Calculated properties

Crystal & Symmetry & Case & Functional & Result \\
\hline
orthorhombic NbTi$_{5}$ & Amm2, No. 38 & under uniaxial strain of -2% in the [001] direction & r²SCAN & average DOS within approximately ±0.2 eV of the Fermi level 1.235 states/eV per atom; elastic strain energy 2.614 meV per atom; uniaxial stress (tension positive) -1.719 GPa \\
rhombohedral SnCuNa$_{2}$Cl$_{6}$ & R3, No. 146 & - & WC & average DOS within approximately ±0.2 eV of the Fermi level 0.198 states/eV per atom \\
tetragonal CrTi$_{4}$S$_{4}$ & I4/m, No. 87 & - & optPBE-vdW & average DOS within approximately ±0.2 eV of the Fermi level 0.518 states/eV per atom \\
tetragonal RbGeO & I4/mmm, No. 139 & - & revTPSS & average DOS within approximately ±0.2 eV of the Fermi level 0.179 states/eV per atom \\